{"formula": "trigonal HgGaTeCl", "sg": "P3m1, No. 156", "xc": "r2SCAN+rVV10", "electron density of states mass [m_e]": 1.4, "effective density of conduction states at 300 K [per cm³]": 4.2e+19, "distance to the next conduction band [eV]": 0.87, "hole mass [m_e]": 1.1, "hole density of states mass [m_e]": 1.5, "effective density of valence states at 300 K [per cm³]": 4.8e+19}
{"formula": "triclinic AgBi₆O₄(PO₄)₄", "sg": "P1̄, No. 2", "xc": "r²SCAN", "electron density of states mass [m_e]": 6.2, "effective density of conduction states at 300 K [per cm³]": 3.9e+20, "distance to the next conduction band of its spin [eV]": 3.08, "distance to the conduction bottom of the other spin [eV]": 3.12, "hole mass [m_e]": 9.8, "hole density of states mass [m_e]": 4.2}
{"formula": "K3CuGe4", "sg": "Pmmn", "xc": "r²SCAN", "electron density of states mass [m_e]": 0.84, "effective density of conduction states at 300 K [per cm³]": 1.9e+19, "distance to the next conduction band [eV]": 0.00, "hole mass [m_e]": 0.52, "hole density of states mass [m_e]": 2.5, "effective density of valence states at 300 K [per cm³]": 1e+20}
{"formula": "Tl3SBr", "sg": "C2/m", "xc": "r2SCAN+rVV10", "electron density of states mass [m_e]": 1.6, "effective density of conduction states at 300 K [per cm³]": 4.9e+19, "distance to the next conduction band [eV]": 0.32, "hole mass [m_e]": 0.44, "hole density of states mass [m_e]": 0.67, "effective density of valence states at 300 K [per cm³]": 1.4e+19}